Calculated properties

| Formula | Symmetry | Case | Theory | 50% thermal conductivity accumulation frequency at 100 nm grain size [cm^-1] | 90% thermal conductivity accumulation frequency at 100 nm grain size [cm^-1] |
|---|---|---|---|---|---|
| Al2GeO4 | Ama2 | at 300 K | r2SCAN meta-GGA | 89 | 268 |
| Sr2CdWO6 | P2_1/c | absolute temperature 300 K | r2SCAN meta-GGA | 62 | 252 |
| EuAl3(BO3)4 | C2 | at 600 K | r2SCAN meta-GGA | 163 | 434 |
| sulvanite-type Cu3VTe4 | P-43m | at 300 K | r2SCAN+rVV10 | 43 | 92 |
| Y3(BO3)S3 | P-1 | at 300 K | r2SCAN meta-GGA | 73 | 174 |
| monoclinic ZrO2 | P21/c | at 300 K | r2SCAN meta-GGA | 121 | 352 |
| Ba$_{2}$Ru$_{3}$O$_{10}$ | C2/m, no. 12 | temperature: 300 K | r2SCAN meta-GGA | 64 | 310 |
| Ba$_{3}$Al$_{2}$S$_{6}$ | C2/c, no. 15 | temperature: 300 K | r2SCAN+rVV10 | 37 | 163 |
| SrYScTe$_{4}$ | P2/m, no. 10 | temperature: 600 K | r2SCAN+rVV10 | 50 | 110 |
| Ga$_{2}$Te$_{2}$Se | Cc, no. 9 | temperature: 300 K | r2SCAN+rVV10 | 37 | 84 |
| LaOS | Cmce | at 300 K | r2SCAN meta-GGA | 80 | 317 |
| CrSnSbO$_{6}$ | P4$_{2}$nm, no. 102 | temperature: 600 K | r2SCAN+U | 114 | 268 |
| fluorcaphite (SrCa$_{4}$(PO$_{4}$)$_{3}$F) | - | temperature: 600 K | r2SCAN meta-GGA | 66 | 328 |
| Na$_{3}$BiO$_{4}$ | P2/c, no. 13 | temperature: 600 K | r2SCAN meta-GGA | 59 | 381 |
| Cu$_{2}$CdSiSeS$_{3}$ | Cm, no. 8 | temperature: 300 K | r2SCAN meta-GGA | 40 | 79 |
| Cu$_{2}$CdSiTe$_{2}$S$_{2}$ | C2, no. 5 | temperature: 300 K | r2SCAN meta-GGA | 37 | 66 |